First-principles data

formula, symmetry, case, theory, remark, result
SrCa8As6, R-3, "Sr vacancy, in the growth that favours it most", r²SCAN+rVV10 with HSE06 band edges, -, "formation energy (charge 0, Fermi level at VBM) 2.44 eV; formation energy (charge -1, Fermi level at VBM) 2.48 eV; formation energy (charge -2, Fermi level at VBM) 2.64 eV"
BiBO3, P21/c, "interstitial O, in the growth that favours it most", r²SCAN with HSE06 band edges, further charges may be stable, "formation energy (charge 0, Fermi level at VBM) 2.50 eV; formation energy (charge -1, Fermi level at VBM) 3.16 eV; formation energy (charge -2, Fermi level at VBM) 4.47 eV"
zirconium trisulfide, P2₁/m, "substitutional chlorine impurity at the sulfur site, site 2e at 0.74 0.25 0.45, in the growth that favours it most", r²SCAN+rVV10 with HSE06 band edges, further charges may be stable, "formation energy (charge +1, Fermi level at VBM) -0.53 eV; formation energy (charge 0, Fermi level at VBM) 1.33 eV"
tin tetraborate, Pmn2₁, "tin vacancy defect, in the growth that favours it most", r²SCAN with HSE06 band edges, further charges may be stable, "formation energy (charge -1, Fermi level at VBM) 3.50 eV; formation energy (charge -2, Fermi level at VBM) 4.72 eV"
Ag2InGaSe4, I-4, "In on Ga's site, in the growth that favours it most", r²SCAN+rVV10 with HSE06 band edges, -, "formation energy (charge 0, Fermi level at VBM) 0.06 eV"
2H-molybdenum sulfide selenide, P6₃mc, "sulfur-on-selenium antisite, in the growth that favours it most", r²SCAN+rVV10 with HSE06 band edges, -, "formation energy (charge 0, Fermi level at VBM) -0.02 eV"
MgSO4·H2O, C2/c, "Cl on O's site, site 4e at 0 0.88 0.25, in the growth that favours it most", r²SCAN with HSE06 band edges, -, "formation energy (charge +1, Fermi level at VBM) -0.94 eV; formation energy (charge -1, Fermi level at VBM) 7.11 eV"
BaYAgTe₃, Cmcm, "substitutional potassium impurity at the barium site, in the growth that favours it most", r²SCAN+rVV10 with HSE06 band edges, -, "formation energy (charge 0, Fermi level at VBM) 0.32 eV; formation energy (charge -1, Fermi level at VBM) 0.34 eV"
cobalt sulfarsenide, Pmn2₁, "substitutional fluorine impurity at the sulfur site, in the growth that favours it most", r²SCAN with HSE06 band edges, further charges may be stable, "formation energy (charge +1, Fermi level at VBM) 1.64 eV; formation energy (charge 0, Fermi level at VBM) 2.43 eV"
Ba8Al10O5(BO3)12, P-1, "B on Al's site, site 2i at 0.05 0.16 0.01, in the growth that favours it most", r²SCAN with HSE06 band edges, further charges may be stable, "formation energy (charge 0, Fermi level at VBM) 0.62 eV"
rocksalt calcium sulfide, Fm-3m, "calcium self-interstitial, in the growth that favours it most", r²SCAN with HSE06 band edges, further charges may be stable, "formation energy (charge +2, Fermi level at VBM) -1.29 eV; formation energy (charge +1, Fermi level at VBM) 1.92 eV; formation energy (charge 0, Fermi level at VBM) 5.29 eV"
Rb₂NaAl₆F₂₁, C2, "substitutional magnesium impurity at the sodium site, in the growth that favours it most", r²SCAN with HSE06 band edges, "further charges may be stable; By its imaginary polar vibration the perfect crystal would distort at 0 K, and these numbers are for the undistorted form", "formation energy (charge +1, Fermi level at VBM) -6.79 eV"